Simulation summary

Q: What does DFT (r2SCAN) give for Nb2Co21B6 [Fm-3m]?
A: The bulk modulus is 238 GPa.

Task: estimate the TPSS result for SrNiSi [P4/nmm, No. 129].
Answer: density of states within about 0.2 eV of the Fermi level 0.622 states/eV per atom

Q: What does DFT-LDA give for Cu$_2$MnGeS$_2$Te$_2$ [Fmm2, No. 42] (remark: doubtful: it includes the strain energy of another functional's geometry)?
A: The energy of formation is -0.1 eV/atom.

Task: estimate the WC result for LaYCu$_2$O$_4$ [P$\bar{3}$m1, No. 164] (remark: doubtful).
Answer: hole mass (harmonic mean over directions) 2.299 m_e

Task: estimate the DFT (r2SCAN) result for SrMgIr$_2$Si [P4/nmm, No. 129].
Answer: quadrupole coupling size (Mg) 1.24 MHz, highest NQR line (Mg) 0.372 MHz, field gradient Vzz (Si) -2.03 ×10²¹ V/m² and field gradient's asymmetry (Si) 0.00

Q: What does r2SCAN+rVV10 give for KMnBi [P4/nmm, No. 129]?
A: The mean on site force constant (K) is 30 N/m, the mean on site force constant (Mn) is 68 N/m and the mean on site force constant (Bi) is 86 N/m.

Task: estimate the DFT (r2SCAN) result for the (100) surface of V4Ru4Ni5 [I4/m] (13.8 Å film).
Answer: surface energy 3.0 J/m2

Q: What does hybrid DFT (HSE06) give for a (11$\bar{2}$0)-cut slab of Ta$_3$TiC$_4$ (approx. thickness: 8 Å, orientation: {110} (parent cubic basis))?
A: The work function is 3.9 eV.